GaIr<sub>5</sub>Hf<sub>2</sub> [Pbam, #55]
functional: r²SCAN
formation energy from the elements: -0.90 eV per atom

ZnPrCsTe<sub>3</sub> [Cmcm, #63], neutral vacant Zn site (Va<sub>Zn</sub>), Zn-rich limit
functional: r²SCAN
formation energy E<sub>f</sub>: 2.22 eV

MgF<sub>2</sub>(110) (P4<sub>2</sub>/mnm) with a SnO<sub>2</sub>(100) (P4<sub>2</sub>/mnm) overlayer
functional: r²SCAN+rVV10 with HSE06 band edges
valence band offset (film relative to the substrate): 2.06 eV
conduction band offset (film relative to the substrate): -4.72 eV

Nb2O2F3 [C2/c]
functional: r²SCAN and HSE06
position of the strongest infrared absorption band: 621 cm^-1
highest infrared intensity among the vibrational modes: 2024 km/mol
total integrated IR intensity: 7341 km/mol
highest LO frequency of the IR-active modes: 788 cm^-1

PaSrO<sub>2</sub>N [I4/mcm, #140]
functional: r²SCAN
mean Bader charge on strontium atoms: 1.59 e
mean Bader charge on protactinium atoms: 2.75 e
mean Bader charge on oxygen atoms: -1.35 e
mean Bader charge on nitrogen atoms: -1.65 e

Cs3AgAuI [I4/mmm]
functional: PBEsol
longitudinal wave speed c<sub>L</sub> in a polycrystal: 1.947 km s⁻¹
shear sound speed (polycrystalline): 1.121 km s⁻¹
Debye temperature from elastic constants: 107.7 K

C<sub>17</sub>H<sub>8</sub>Fe<sub>2</sub>O<sub>5</sub> [P-1, #2]
functional: r²SCAN+rVV10
NN H–C separation: 1.08 Å
NN C–O separation: 1.15 Å
nearest-neighbour C–C distance: 1.37 Å
NN Fe–C separation: 1.72 Å

Tl3Pa2PuTe6 [C2/m]
functional: r²SCAN+rVV10
total magnetic moment per atom: 0.00 μB/atom

Al<sub>2</sub>Ca<sub>6</sub>Sb [Immm, #71]
functional: r²SCAN
unscreened Drude plasma energy: 1.83 eV
minimum unscreened ħω_p over polarizations: 1.45 eV
first (lowest) plasmon energy: 10.88 eV
negative of the ratio of the real to the imaginary part of the permittivity at 633 nm: 0.00
solar-weighted absorptance of an optically thick sample: 48 %
T<sub>vis</sub> of a 10 nm film: 35 %

CrBi<sub>14</sub>O<sub>24</sub> [P1, #1]
functional: r²SCAN
electron mass 7° off the [01−1] direction: 28 m0
m<sub>e</sub>* at 19° from b: 40 m0

RbKTeO4 [Ama2]
functional: r²SCAN shifted to the HSE06 gap
zero-frequency electronic refractive index: 1.62
optical permittivity ε<sub>opt</sub>: 2.62
refractive index at 589 nm: 1.64
birefringence Δn at long wavelengths: 0.010
double refraction for 589 nm light: 0.010
Abbe number: 37

AlTi<sub>4</sub>C<sub>3</sub> [P6<sub>3</sub>/mmc, #194], (10-12) surface
functional: r²SCAN
work function φ: 3.50 eV

AgCu₂AsTe₄ [Pmn2₁]
functional: LDA
DOS near E<sub>F</sub> (about ±0.4 eV): 0.417 states/eV per atom

CdMgS<sub>2</sub> [I-42d, #122]
functional: r²SCAN
average electron effective mass: 0.24 m0

CuP<sub>4</sub> [P2<sub>1</sub>/c, #14]
functional: PBEsol
volume per atom: 16.1 Å³/atom

Bi<sub>2</sub>CdCaK<sub>2</sub> [Ibam, #72]
functional: HSE06
calculated direct band gap: 0.97 eV
calculated E<sub>g</sub> (with SOC): 0.53 eV
calculated direct gap E<sub>g</sub>,dir with spin-orbit coupling included: 0.53 eV

Mo<sub>4</sub>W<sub>3</sub>Ta [Pmmm, #47], (100) biaxial strain, ε = +0.75%
functional: HSE06
lowest optical-branch frequency at the BZ center (negative for an imaginary mode): 102.6 cm^-1

Ag<sub>2</sub>TeO<sub>4</sub> (silver(I) tellurate) [C2/c, #15]
functional: r²SCAN
calculated band gap E<sub>g</sub>: 0.27 eV

Pt<sub>8</sub>PdB<sub>5</sub> [C2/m, #12]
functional: r²SCAN
ε<sub>2</sub>^inter(3 eV): 15
ε<sub>2</sub>^inter(5 eV): 12

SrGeTeO<sub>6</sub> [P-31c, #163]
functional: HSE06
optical permittivity ε<sub>opt</sub>: 3.12
refractive index n: 1.77
Δn: 0.150
sub-bandgap reflectance: 0.077
electronic polarizability volume: 12.0 Å³ per formula unit

Cr<sub>2</sub>BaK<sub>2</sub>O<sub>8</sub> [R-3m, #166], conduction electrons
functional: HSE06 with spin–orbit coupling
thermopower S with 1e+18 carriers/cm³ at 900 K: -830 uV/K
thermopower S with 1e+19 carriers/cm³ at 900 K: -632 uV/K
thermopower S with 1e+20 carriers/cm³ at 900 K: -433 uV/K
thermopower S with 1e+21 carriers/cm³ at 900 K: -235 uV/K

Co<sub>9</sub>TaSc<sub>2</sub> [R-3m, #166]
functional: r²SCAN
nearest-neighbour Co–Co distance: 2.36 Å
NN Ta–Co separation: 2.74 Å
NN Sc–Co separation: 2.75 Å

Y<sub>8</sub>C<sub>3</sub>NSe<sub>3</sub> [R-3m, #166]
functional: r²SCAN
NN Y–C separation: 2.51 Å
NN Y–N separation: 2.54 Å
NN Y–Se separation: 2.88 Å

Ru<sub>2</sub>YLaSi<sub>2</sub> [P4mm, #99]
functional: r²SCAN
unscreened plasma frequency: 2.78 eV
root-mean-square Fermi velocity: 2.82 ×10⁵ m/s
ρ<sub>0λ</sub> product: 19.5 ×10⁻¹⁶ Ω m²
min. plasma freq.: 2.55 eV
maximum Drude plasma frequency: 3.18 eV
ρλ along the most favorable axis: 16.4 ×10⁻¹⁶ Ω m²

ScFeBa<sub>2</sub>O<sub>5</sub> [P2<sub>1</sub>/m, #11]
functional: r²SCAN+U
u<sub>rms</sub>(Sc) along a at 298 K: 0.073 Å
rms vibrational amplitude of Sc in the b direction at 298 K: 0.061 Å
rms displacement of Sc along c at 298 K: 0.071 Å
u<sub>rms</sub>(O) along a at 298 K: 0.101 Å
rms vibrational amplitude of O in the b direction at 298 K: 0.102 Å
rms displacement of O along c at 298 K: 0.098 Å

HfSe<sub>5</sub> [Cmcm, #63]
functional: r²SCAN
theoretical density: 5.81 g cm⁻³
E<sub>hull</sub> (compound itself excluded from the hull): 24 meV atom⁻¹
cohesive energy of the solid: 3.92 eV per atom
electronic density of states at the Fermi level N(E<sub>F</sub>): 0.00 per eV per atom

RhPb<sub>4</sub>Sb<sub>3</sub>O<sub>13</sub> [R3m, #160]
functional: r²SCAN
maximum directional lattice thermal conductivity at 300 K from the Boltzmann transport equation with r2SCAN: 1.49 W/m-K

La2Y4Sn3O2 [I4/mmm]
functional: r²SCAN
unscreened plasma frequency: 1.94 eV
root-mean-square Fermi velocity: 2.92 ×10⁵ m/s
ρ<sub>0λ</sub> product: 40.9 ×10⁻¹⁶ Ω m²
min. plasma freq.: 1.42 eV
maximum Drude plasma frequency: 2.16 eV
ρλ along the most favorable axis: 34.2 ×10⁻¹⁶ Ω m²

Bi<sub>2</sub>AlCs<sub>3</sub> [Ibam, #72]
functional: r²SCAN+rVV10
E above hull: 16 meV atom⁻¹
cohesive energy of the solid: 2.35 eV per atom
theoretical density: 5.07 g cm⁻³
ΔE<sub>f</sub> with SOC: -0.479 eV per atom

BiZn2VO6 [P-1]
functional: r²SCAN
E above hull: 3 meV atom⁻¹
cohesive energy of the solid: 4.62 eV per atom
theoretical density: 6.22 g cm⁻³
ΔE<sub>f</sub> with SOC: -1.876 eV per atom

YbNdS<sub>3</sub> [Cmcm, #63]
functional: r²SCAN
mean Bader charge on neodymium atoms: 1.97 e
mean Bader charge on ytterbium atoms: 1.85 e
mean Bader charge on sulfur atoms: -1.27 e

Ni<sub>3</sub>Sn<sub>4</sub>(100) (C2/m)/TlF(100) (Pbcm) contact
functional: r²SCAN+rVV10 with HSE06 band edges
remark: this method failed a lab check: a barrier's change between two metals on one substrate
p-type Schottky barrier: 2.94 eV